Calculated properties

monoclinic YCs3Sb2Te6 [C2/m, #12] by r2SCAN+rVV10 => electric field gradient Vzz at Y 1.84 ×10²¹ V/m², electric field gradient asymmetry η at the yttrium nucleus 0.04, electric field gradient Vzz at Sb -1.23 ×10²¹ V/m², electric field gradient asymmetry η at the antimony nucleus 0.01, absolute value of eQV_zz/h at the antimony nucleus 16.2 MHz, position of the highest-frequency peak in the antimony NQR spectrum 4.85 MHz
CaPdPb [P-62m] by r2SCAN => average interband ε₂ between 800 and 2500 nm 31
monoclinic GaCuTeSe [Cc, #9], n-type carriers by r2SCAN with spin–orbit coupling (remark: The undoped crystal's own electrons and holes change the coefficient by 10 μV/K or more up to 10¹⁸ per cm³ at 900 K, and the second set's often at heavier doping and lower temperature too. Those values hang on the gap, and on giving electrons and holes the same relaxation time. r2SCAN usually makes a gap too narrow. HSE06 gives these bands a gap of 1.26 eV) => maximum PF/τ at 300 K 5.7 ×10¹⁰ W/(m K² s), maximum PF/τ at 600 K 22 ×10¹⁰ W/(m K² s), maximum PF/τ at 900 K 45 ×10¹⁰ W/(m K² s)
monoclinic Ga2Zn2Au5 [C2/m, #12] by r2SCAN => electric field gradient Vzz at Zn 3.49 ×10²¹ V/m², electric field gradient asymmetry η at the zinc nucleus 0.97, absolute value of eQV_zz/h at the zinc nucleus 10.3 MHz, position of the highest-frequency peak in the zinc NQR spectrum 2.74 MHz, electric field gradient Vzz at Ga -4.36 ×10²¹ V/m², electric field gradient asymmetry η at the gallium nucleus 0.18
MoMn3Pd12 [P4/mmm], at 6 GPa by PBEsol => volume 14.0 A^3/atom
monoclinic HfSbSiSe6 [P21/c, #14] by r2SCAN+rVV10 => E_f -0.74 eV/atom
trigonal TiSi5C6 [P3m1, #156] by MS-B86bl => volume 10.9 A^3/atom
monoclinic C9H13N3OSSn [P21, #4] by r2SCAN+rVV10 => E_f -0.02 eV/atom
trigonal MoV2CrN4 [P-3m1, #164], biaxially strained by +1% in the (0001) plane by r2SCAN => volume 8.9 A^3/atom
orthorhombic MgNa2F4 [Pbam, #55] by r2SCAN => CBM effective mass 0.58 m_e
BaLaAuTe3 [Cmcm], electrons by HSE06 with spin–orbit coupling => Seebeck coefficient at 600 K and a carrier concentration of 1e+18 cm⁻³ -564 μV/K, Seebeck coefficient at 600 K and a carrier concentration of 1e+19 cm⁻³ -366 μV/K, Seebeck coefficient at 600 K and a carrier concentration of 1e+20 cm⁻³ -178 μV/K, Seebeck coefficient at 600 K and a carrier concentration of 1e+21 cm⁻³ -57 μV/K
orthorhombic Ni4La3Si4(0 1 0) surface [Immm, #71], terminated by Ni4La3Si4 over Ni4La3Si4 by r2SCAN => displacement of surface lanthanum atoms away from the middle of the slab -0.11 angstrom
C19H15NO5 [P-1] by HSE06 => calculated lowest direct bandgap 4.04 eV, calculated Eg (with SOC) 4.04 eV
tetragonal AcNaOBr2 [P4/nmm, #129] by r2SCAN+rVV10 shifted to the HSE06 gap => photon energy at which the direct absorption coefficient reaches 1 μm⁻¹ 5.74 eV, calculated blueshift of the absorption onset from the bandgap 0.22 eV, photon energy at which the direct absorption coefficient reaches 10 μm⁻¹ 6.54 eV, direct optical absorption coefficient α at λ = 589 nm 0.00 per μm, ideal solar cell efficiency for a 0.5 μm thick absorber with direct absorption only 0.0 %
trigonal SnLiSbCl6 [P312, #149] by r2SCAN with spin–orbit coupling => magnitude of the valence-band spin splitting 0.00 meV, k-linear spin-splitting coefficient of the valence band 0.09 eV Å, spin splitting of the conduction band 65 meV, conduction-band spin-splitting coefficient α 0.77 eV Å
MgFe2O4 [Fd-3m] by Meep, on r2SCAN with the gap of HSE06 => wire grid polarizer contrast ratio at 248 nm 2.8 dB, wire-grid polarizer transmittance at 248 nm 90 %
antifluorite dilithium telluride [Fm-3m, #225] by r2SCAN+D3(BJ) (remark: without LO-TO splitting) => ω_max(Γ) 314 1/cm
hexagonal caesium dithionate (Cs2S2O6) [P63mc, #186] by r2SCAN => 1D u_rms(Cs) at 0 K 0.052 angstrom, 1D u_rms(S) at 0 K 0.054 angstrom, 1D u_rms(O) at 0 K 0.077 angstrom
film of PtGe2 on GaN(0001) by r2SCAN with HSE06 band edges (remark: this method failed its lab check) => ΦBn 1.41 eV, ΦBp 1.74 eV
orthorhombic AlScZnS4 [Imma, #74] by r2SCAN => E_above_hull 38 meV per atom, energy of cohesion 4.48 eV/atom, crystallographic density Dx 3.26 g/cm3
tetragonal InNaK2F6 [I4/m, #87], fixed Rb2NaInF6 cell by HSE06 => lowest ω_opt(Γ) (< 0 if imaginary) -44.31 1/cm
2H-CuInO2 [P63/mmc], interstitial In by r2SCAN with HSE06 band edges (remark: further charges may be stable) => 0–0 transition energy for electron capture starting from charge state +2 1.22 eV, dFC (electron capture, initial charge state +2) 0.24 eV, mean energy of the phonons coupled to electron capture by a center of charge +2 47 meV, Huang–Rhys factor S (lower bound, electron capture, q = +2) 5.1, classical barrier height Eb for radiationless electron capture at defect charge +2 1.00 eV, luminescence band maximum for radiative capture of an electron by the defect with charge +2 0.98 eV
C3H7NO2 [Pna21] by r2SCAN+rVV10 shifted to the HSE06 gap => zero-frequency electronic refractive index 1.58, electronic dielectric constant 2.51, refractive index n (λ = 589 nm) 1.60, double refraction at long wavelengths 0.056, birefringence at a wavelength of 589 nm 0.060, Abbe number (νd) 67
monoclinic V2ScAgO7 [C2, #5] by HSE06 => calculated lowest direct bandgap 3.53 eV, calculated Eg (with SOC) 3.27 eV